Computed values

When KCa2AcTe4 in P2/m is calculated with r2SCAN+rVV10, the convex hull distance ΔE_hull is 44 meV per atom, the cohesive energy is 4.20 eV/atom, the mass per unit volume is 5.00 g/cm3 and the energy of formation including the spin-orbit interaction is -1.791 eV/atom.

We ran r2SCAN on MnFe7 in Fm-3m (on the lattice of MnNi7) and found that its min. optical phonon freq. at Γ (imag. as negative) is 132.8 1/cm.

When the Ba vacancy in β-BaCu4S3 is calculated with r2SCAN with HSE06 band edges (remark: The perfect crystal gains by a distortion that a defect or a carrier set off in another calculation, so it is probably unstable at 0 K, and these numbers are for the undistorted form), the charge-state transition level (0/−) referenced to the VBM is 0.01 eV, the charge-state transition level (0/−) under the CBM is 0.87 eV, the charge-state transition level (−/2−) referenced to the VBM is 0.06 eV and the charge-state transition level (−/2−) under the CBM is 0.82 eV.

When VCo9Al2 in P4/mmm is calculated with r2SCAN, the N_3d(EF) of V in states/(eV·V atom) is 0.66, the N_3d(EF) of Co in states/(eV·Co atom) is 0.72 and the N_3p(EF) of Al in states/(eV·Al atom) is 0.35.